Y2Co2Sn intermetallic (space group Cmmm) by r2SCAN -> K_0 81 GPa
La2IrSi2 (space group C2/m) by r2SCAN -> K_0 83 GPa
cesium lithium niobium sulfide CsLi3Nb4S12 (space group Im-3) by MACE-MPA-0 (machine-learned potential) -> K_0 57 GPa
NiO (space group Fm-3m) by r2SCAN+D3 (remark: D3 may have made this false) -> K_0 235 GPa; vs experiment: bulk modulus 205 GPa
K2ZnSiTe4 (space group I-42m) by r2SCAN+rVV10 -> K_0 24 GPa
Ti2ON (space group P4/mmm) by r2SCAN -> K_0 255 GPa
potassium magnesium gallium oxide KMg2GaO4 (space group I-42m) by MACE-MPA-0 (machine-learned potential) -> K_0 83 GPa
manganese iron germanide Mn2FeGe5 (space group P-4n2) by r2SCAN -> K_0 85 GPa
Cu2B2Se3S (space group C2) by r2SCAN -> K_0 103 GPa
SrPd2Al8 (space group C2/m) by r2SCAN -> K_0 92 GPa
Zn2SiTe4 (space group I-42m) by r2SCAN+rVV10 -> K_0 36 GPa
HfTi2Fe6Sn3 intermetallic (space group Immm) by PBEsol -> K_0 203 GPa